{"compound": "Cu₅Mn₂(PO₄)₄(OH)₂", "space_group": "#2", "method": "r2SCAN+U", "electric field gradient Vzz at Mn [×10²¹ V/m²]": -1.49, "ηQ(Mn)": 0.52, "magnitude of the Mn quadrupole coupling constant [MHz]": 11.9, "highest NQR transition frequency for Mn [MHz]": 3.41, "electric field gradient Vzz at H [×10²¹ V/m²]": 3.81, "ηQ(H)": 0.03}
{"compound": "NbPdGa", "space_group": "#107", "method": "DFT-r2SCAN", "electric field gradient Vzz at Nb [×10²¹ V/m²]": 3.35, "ηQ(Nb)": 0.00, "magnitude of the Nb quadrupole coupling constant [MHz]": 25.9, "highest NQR transition frequency for Nb [MHz]": 4.31, "electric field gradient Vzz at Pd [×10²¹ V/m²]": -0.46, "ηQ(Pd)": 0.00}
{"compound": "YAuIn₂", "space_group": "#63", "method": "DFT-r2SCAN", "electric field gradient Vzz at Y [×10²¹ V/m²]": 2.66, "ηQ(Y)": 0.63, "electric field gradient Vzz at In [×10²¹ V/m²]": 6.34, "ηQ(In)": 0.37, "magnitude of the In quadrupole coupling constant [MHz]": 118, "highest NQR transition frequency for In [MHz]": 19.5}
{"compound": "Y2NiPt4Si3", "space_group": "P-4m2", "method": "DFT-r2SCAN", "electric field gradient Vzz at Y [×10²¹ V/m²]": 2.71, "ηQ(Y)": 0.06, "electric field gradient Vzz at Ni [×10²¹ V/m²]": -0.93, "ηQ(Ni)": 0.00, "magnitude of the Ni quadrupole coupling constant [MHz]": 3.66, "highest NQR transition frequency for Ni [MHz]": 1.83}
{"compound": "KH₂C₁₀O₈S₄", "space_group": "#2", "method": "DFT-r2SCAN", "electric field gradient Vzz at K [×10²¹ V/m²]": 1.13, "ηQ(K)": 0.52, "magnitude of the K quadrupole coupling constant [MHz]": 1.64, "highest NQR transition frequency for K [MHz]": 0.859, "electric field gradient Vzz at H [×10²¹ V/m²]": 0.55, "ηQ(H)": 0.85}
{"compound": "CdIrAsO₆", "space_group": "#163", "method": "DFT-r2SCAN", "electric field gradient Vzz at O [×10²¹ V/m²]": -9.73, "ηQ(O)": 0.58, "magnitude of the O quadrupole coupling constant [MHz]": 6.03, "highest NQR transition frequency for O [MHz]": 1.71}
{"compound": "La₂CuTi₃O₁₀", "space_group": "#119", "method": "r2SCAN+U", "electric field gradient Vzz at La [×10²¹ V/m²]": -3.38, "ηQ(La)": 0.21, "magnitude of the La quadrupole coupling constant [MHz]": 16.8, "highest NQR transition frequency for La [MHz]": 3.59, "electric field gradient Vzz at Cu [×10²¹ V/m²]": -16.8, "ηQ(Cu)": 0.00}
{"compound": "CaCuO₂", "space_group": "#62", "method": "r2SCAN+U", "electric field gradient Vzz at Ca [×10²¹ V/m²]": 1.48, "ηQ(Ca)": 0.87, "magnitude of the Ca quadrupole coupling constant [MHz]": 1.46, "highest NQR transition frequency for Ca [MHz]": 0.287, "electric field gradient Vzz at Cu [×10²¹ V/m²]": 13.6, "ηQ(Cu)": 0.80}
{"compound": "Na₂Nb₃Cl₉", "space_group": "#12", "method": "DFT-r2SCAN", "electric field gradient Vzz at Na [×10²¹ V/m²]": -0.58, "ηQ(Na)": 0.70, "magnitude of the Na quadrupole coupling constant [MHz]": 1.45, "highest NQR transition frequency for Na [MHz]": 0.783}
{"compound": "KFeZrS₃", "space_group": "#63", "method": "DFT-r2SCAN", "electric field gradient Vzz at Zr [×10²¹ V/m²]": -2.17, "ηQ(Zr)": 0.70, "magnitude of the Zr quadrupole coupling constant [MHz]": 9.24, "highest NQR transition frequency for Zr [MHz]": 2.57}
{"compound": "V₄Ni₂P₃", "space_group": "#38", "method": "DFT-r2SCAN", "electric field gradient Vzz at Ni [×10²¹ V/m²]": 0.93, "ηQ(Ni)": 0.46, "magnitude of the Ni quadrupole coupling constant [MHz]": 3.65, "highest NQR transition frequency for Ni [MHz]": 1.89}
{"compound": "Ta2FePdSn2", "space_group": "I-42d", "method": "DFT-r2SCAN", "electric field gradient Vzz at Ta [×10²¹ V/m²]": -7.23, "ηQ(Ta)": 0.73, "magnitude of the Ta quadrupole coupling constant [MHz]": 554, "highest NQR transition frequency for Ta [MHz]": 112, "electric field gradient Vzz at Fe [×10²¹ V/m²]": 0.82, "ηQ(Fe)": 0.00}
{"compound": "Na₄US₅", "space_group": "#87", "method": "DFT-r2SCAN", "electric field gradient Vzz at Na [×10²¹ V/m²]": 0.79, "ηQ(Na)": 0.06, "magnitude of the Na quadrupole coupling constant [MHz]": 1.99, "highest NQR transition frequency for Na [MHz]": 0.994, "electric field gradient Vzz at U [×10²¹ V/m²]": 26.3, "ηQ(U)": 0.00}
{"compound": "TiPdGe", "space_group": "Pnma", "method": "DFT-r2SCAN", "electric field gradient Vzz at Ti [×10²¹ V/m²]": -1.20, "ηQ(Ti)": 0.13, "magnitude of the Ti quadrupole coupling constant [MHz]": 7.19, "highest NQR transition frequency for Ti [MHz]": 1.54, "electric field gradient Vzz at Pd [×10²¹ V/m²]": 0.41, "ηQ(Pd)": 0.36}
{"compound": "C₃₂H₃₄B₂N₄O₄", "space_group": "#2", "method": "r2SCAN+rVV10", "electric field gradient Vzz at B [×10²¹ V/m²]": 3.24, "ηQ(B)": 0.40, "magnitude of the B quadrupole coupling constant [MHz]": 3.18, "highest NQR transition frequency for B [MHz]": 1.63}
{"compound": "Zr2Pt2Zn", "space_group": "P4/mbm", "method": "DFT-r2SCAN", "electric field gradient Vzz at Zr [×10²¹ V/m²]": 6.79, "ηQ(Zr)": 0.80, "magnitude of the Zr quadrupole coupling constant [MHz]": 28.9, "highest NQR transition frequency for Zr [MHz]": 7.90, "electric field gradient Vzz at Zn [×10²¹ V/m²]": 4.02, "ηQ(Zn)": 0.00}
{"compound": "LaRh₃Ge₂", "space_group": "#191", "method": "DFT-r2SCAN", "electric field gradient Vzz at La [×10²¹ V/m²]": 12.0, "ηQ(La)": 0.00, "magnitude of the La quadrupole coupling constant [MHz]": 59.9, "highest NQR transition frequency for La [MHz]": 12.8, "electric field gradient Vzz at Rh [×10²¹ V/m²]": 2.35, "ηQ(Rh)": 0.79}
{"compound": "CsAgAcBr₅", "space_group": "#15", "method": "r2SCAN+rVV10", "electric field gradient Vzz at Cs [×10²¹ V/m²]": 5.73, "ηQ(Cs)": 0.68, "magnitude of the Cs quadrupole coupling constant [MHz]": 0.475, "highest NQR transition frequency for Cs [MHz]": 0.097, "electric field gradient Vzz at Ag [×10²¹ V/m²]": -3.39, "ηQ(Ag)": 0.27}
{"compound": "PtTiSe₄", "space_group": "#10", "method": "r2SCAN+rVV10", "electric field gradient Vzz at Ti [×10²¹ V/m²]": -1.44, "ηQ(Ti)": 0.77, "magnitude of the Ti quadrupole coupling constant [MHz]": 8.59, "highest NQR transition frequency for Ti [MHz]": 1.73}
{"compound": "double perovskite Sr₂YRuO₆", "method": "DFT-r2SCAN", "electric field gradient Vzz at Ru [×10²¹ V/m²]": 0.50, "ηQ(Ru)": 0.94, "magnitude of the Ru quadrupole coupling constant [MHz]": 5.56, "highest NQR transition frequency for Ru [MHz]": 1.49}
{"compound": "NaMn₂Cr₃S₈", "space_group": "#160", "method": "DFT-r2SCAN", "electric field gradient Vzz at Na [×10²¹ V/m²]": -0.006, "ηQ(Na)": 0.00, "magnitude of the Na quadrupole coupling constant [MHz]": 0.015, "highest NQR transition frequency for Na [MHz]": 0.007, "electric field gradient Vzz at Cr [×10²¹ V/m²]": -1.48, "ηQ(Cr)": 0.41}
{"compound": "LaSc₂Ge₄", "space_group": "#71", "method": "DFT-r2SCAN", "electric field gradient Vzz at La [×10²¹ V/m²]": 3.89, "ηQ(La)": 0.93, "magnitude of the La quadrupole coupling constant [MHz]": 19.4, "highest NQR transition frequency for La [MHz]": 3.77, "electric field gradient Vzz at Sc [×10²¹ V/m²]": -0.09, "ηQ(Sc)": 0.10}
{"compound": "Y₂MgPd₃", "space_group": "#164", "method": "DFT-r2SCAN", "electric field gradient Vzz at Mg [×10²¹ V/m²]": -0.25, "ηQ(Mg)": 0.00, "magnitude of the Mg quadrupole coupling constant [MHz]": 1.18, "highest NQR transition frequency for Mg [MHz]": 0.354}
{"compound": "TiNbZn₄", "space_group": "#47", "method": "DFT-r2SCAN", "electric field gradient Vzz at Ti [×10²¹ V/m²]": -7.68, "ηQ(Ti)": 0.13, "magnitude of the Ti quadrupole coupling constant [MHz]": 45.8, "highest NQR transition frequency for Ti [MHz]": 9.81, "electric field gradient Vzz at Nb [×10²¹ V/m²]": -19.5, "ηQ(Nb)": 0.08}
{"compound": "MgMn₄Si₈O₂₂", "space_group": "#1", "method": "r2SCAN+U", "electric field gradient Vzz at Mg [×10²¹ V/m²]": -1.49, "ηQ(Mg)": 0.60, "magnitude of the Mg quadrupole coupling constant [MHz]": 7.16, "highest NQR transition frequency for Mg [MHz]": 2.02}
{"compound": "Mn₃Ni", "space_group": "#123", "method": "DFT-r2SCAN", "electric field gradient Vzz at Ni [×10²¹ V/m²]": -2.90, "ηQ(Ni)": 0.05, "magnitude of the Ni quadrupole coupling constant [MHz]": 11.4, "highest NQR transition frequency for Ni [MHz]": 5.69}
{"compound": "Rh₂ZnSi", "space_group": "#123", "method": "DFT-r2SCAN", "electric field gradient Vzz at Si [×10²¹ V/m²]": -1.63, "ηQ(Si)": 0.00}
{"compound": "Y₂Fe₂Rh₂IrB₄", "space_group": "#69", "method": "DFT-r2SCAN", "electric field gradient Vzz at Y [×10²¹ V/m²]": -7.07, "ηQ(Y)": 0.77, "electric field gradient Vzz at Rh [×10²¹ V/m²]": 7.32, "ηQ(Rh)": 0.07}
{"compound": "Ba₂Pd₆P₃", "space_group": "#189", "method": "DFT-r2SCAN", "electric field gradient Vzz at Ba [×10²¹ V/m²]": 1.12, "ηQ(Ba)": 0.00, "magnitude of the Ba quadrupole coupling constant [MHz]": 6.38, "highest NQR transition frequency for Ba [MHz]": 3.19, "electric field gradient Vzz at P [×10²¹ V/m²]": -2.85, "ηQ(P)": 0.15}
{"compound": "Y2ZnAl2", "space_group": "Immm", "method": "DFT-r2SCAN", "electric field gradient Vzz at Y [×10²¹ V/m²]": 1.49, "ηQ(Y)": 0.98, "electric field gradient Vzz at Zn [×10²¹ V/m²]": 1.67, "ηQ(Zn)": 0.97, "magnitude of the Zn quadrupole coupling constant [MHz]": 4.92, "highest NQR transition frequency for Zn [MHz]": 1.31}
{"compound": "C₂H₃CuN₄S", "space_group": "#14", "method": "r2SCAN+rVV10", "electric field gradient Vzz at Cu [×10²¹ V/m²]": 6.75, "ηQ(Cu)": 0.63, "magnitude of the Cu quadrupole coupling constant [MHz]": 35.9, "highest NQR transition frequency for Cu [MHz]": 19.1, "electric field gradient Vzz at S [×10²¹ V/m²]": -21.3, "ηQ(S)": 0.80}
{"compound": "NaH₆TeO₆F", "space_group": "#146", "method": "r2SCAN+rVV10", "electric field gradient Vzz at Na [×10²¹ V/m²]": 0.20, "ηQ(Na)": 0.00, "magnitude of the Na quadrupole coupling constant [MHz]": 0.507, "highest NQR transition frequency for Na [MHz]": 0.254, "electric field gradient Vzz at Te [×10²¹ V/m²]": -2.66, "ηQ(Te)": 0.00}